DFT results

Q: What does r2SCAN+U+rVV10 give for triclinic MgCo5MnO12 [P1, No. 1]?
A: The other spins edge below the valence band top is 0.11 eV and the other spins edge above the conduction band bottom is 0.02 eV.

Task: estimate the r2SCAN shifted to the HSE06 gap with spin–orbit coupling result for Ba2BiAlSe5 [Cmc21].
Answer: refractive index at long wavelengths 2.71, electronic permittivity 7.33, refractive index at 589 nm 3.27, birefringence at long wavelengths 0.117, birefringence at 589 nm 0.262 and onset of direct absorption at 1 per μm 2.08 eV

Q: What does r2SCAN give for cubic NiPt3Al8 [Pm-3m, No. 221]?
A: The volume is 17 Å³/atom.

Q: What does r2SCAN give for rhombohedral Mg2Ni3Pt [R-3m, No. 166]?
A: The bulk modulus is 147 GPa.

Q: What does MACE-MPA-0 (machine-learned potential) give for pyrochlore Lu2V2O7 [Fd-3m, No. 227] (ε_[110] = +2.4%, uniaxial)?
A: The lowest optical phonon at the zone centre (negative if imaginary) is 15.81 cm⁻¹.

Task: estimate the PBEsol result for Na2GaF5 [C2/m] (remark: doubtful: it relaxed to a cell whose proportions differ from the given one's by over 8%).
Answer: volume 13 Å³/atom

Task: estimate the HSE06 with spin–orbit coupling result for orthorhombic Ag3PTe4 [Pmn21, No. 31].
Answer: undoped conductivity over relaxation time (a, 300 K) 4.7e-05 ×10¹⁸ per Ω m s, undoped conductivity over relaxation time (a, 600 K) 0.026 ×10¹⁸ per Ω m s, undoped conductivity over relaxation time (a, 900 K) 0.30 ×10¹⁸ per Ω m s, undoped conductivity over relaxation time (b, 300 K) 2.5e-05 ×10¹⁸ per Ω m s, undoped conductivity over relaxation time (b, 600 K) 0.011 ×10¹⁸ per Ω m s and undoped conductivity over relaxation time (b, 900 K) 0.12 ×10¹⁸ per Ω m s

Task: estimate the r2SCAN+rVV10 result for triclinic CsTe2Se [P-1, No. 2].
Answer: field gradient Vzz (Cs) -1.71 ×10²¹ V/m², field gradient's asymmetry (Cs) 0.85, quadrupole coupling size (Cs) 0.142 MHz, highest NQR line (Cs) 0.028 MHz, field gradient Vzz (Se) 42.5 ×10²¹ V/m² and field gradient's asymmetry (Se) 0.31

Task: estimate the HSE06 with spin–orbit coupling result for n-type conduction in monoclinic Cu2CdSiSe2S2 [C2, No. 5].
Answer: Seebeck coefficient at 900 K (doping 1e+18 per cm³) -425 μV/K, Seebeck coefficient at 900 K (doping 1e+19 per cm³) -234 μV/K and Seebeck coefficient at 900 K (doping 1e+20 per cm³) -92 μV/K

Q: What does HSE06+D3(BJ) give for Hf3ZrS7Se [P3m1]?
A: The calculated band gap is 1.2 eV.

Task: estimate the r2SCAN result for orthorhombic CuP4N7 [Pmn21, No. 31].
Answer: gap slope with pressure 33.1 meV/GPa, calculated gap slope with log volume -4.48 eV and hydrostatic bulk modulus 135 GPa

Q: What does r2SCAN shifted to the HSE06 gap give for gamma′-vanadia?
A: The onset of direct absorption at 1 per μm is 3.33 eV, the calculated onset above band gap is 0.28 eV, the onset of direct absorption at 10 per μm is 3.47 eV, the direct absorption at 589 nm is 0.00 per μm and the efficiency of an ideal solar cell 0.5 μm thick by direct absorption is 1.9 %.

Q: What does DD-RSH-CAM give for calcium on the silicon site (Ca(Si)) in 4H-silicon carbide (Wyckoff position 2a (0, 0, 0)) (remark: further charges may be stable)?
A: The transition level above valence band (+1/0) is 0.81 eV, the transition level below conduction band (+1/0) is 2.54 eV, the transition level above valence band (0/-1) is 1.24 eV, the transition level below conduction band (0/-1) is 2.12 eV, the transition level above valence band (-1/-2) is 1.82 eV and the transition level below conduction band (-1/-2) is 1.54 eV.

Q: What does PBEsol give for trigonal CsAg3Se2 [P-3m1, No. 164]?
A: The lowest optical phonon at the zone centre (negative if imaginary) is 44.43 cm⁻¹, the mean electronic relative permittivity is 5.269, the mean lattice thermal conductivity at 300 K is 0.639 W/(m K), the lattice thermal conductivity across the c axis at 300 K is 0.808 W/(m K), the lattice thermal conductivity along the c axis at 300 K is 0.301 W/(m K) and the mean lattice thermal conductivity at 300 K with a single isotope of each element is 0.640 W/(m K).

Task: estimate the r2SCAN result for Pd9Cu2Bi [P4/mmm].
Answer: bulk modulus 164 GPa

Q: What does r2SCAN give for tetragonal Au5InSb [P4/mmm, No. 123]?
A: The interband ε2 (0.5 eV) is 158, the interband ε2 (0.75 eV) is 93, the interband ε2 (1 eV) is 44, the interband ε2 (1.25 eV) is 29, the interband ε2 (1.5 eV) is 19 and the interband ε2 (2 eV) is 12.

Q: What does r2SCAN+U give for Cs2Ni3F8 [C2/m]?
A: The shear modulus is 15 GPa and the Young's modulus is 40 GPa.

Q: What does r2SCAN+rVV10 give for I4/mcm Ta2B(001) on Pnma CsPbBr3(010) (remark: this method failed a lab check: work of separation)?
A: The work of separation is 1.57 J/m².

Task: estimate the r2SCAN+rVV10+SOC result for the (10-10) face of hexagonal BeZn2STe2 [P63mc, No. 186] (6.9-Å-thick slab).
Answer: calculated band gap 1.8 eV

Task: estimate the r2SCAN+rVV10 result for monoclinic cupric bromide [C2/m, No. 12].
Answer: energy above hull 0.0 meV/atom, cohesive energy 2.79 eV/atom and density 4.93 g/cm³
In the lab, it shows a cohesive energy of 169 kcal/mol (298 K) and a density of 4.71 g/cm³ (293 K).

Q: What does HSE06 give for LaGe [Cmcm]?
A: The density of states within about 0.2 eV of the Fermi level is 0.540 states/eV per atom.

Q: What does PBEsol give for GaAl4N5 [I-4] (at 5 GPa)?
A: The volume is 10 Å³/atom.

Q: What does r2SCAN with HSE06 band edges give for N on P's site in α-ZnP2 [P43212] (site 8b at 0.01 0.02 0.37, in the growth that favours it most)?
A: The formation energy with Fermi level in mid gap is 1.70 eV.

Q: What does PET-OMAD-S (machine-learned potential) give for monoclinic V6C5 [C2/m, No. 12]?
A: The lowest optical phonon at the zone centre (negative if imaginary) is 257.9 cm⁻¹.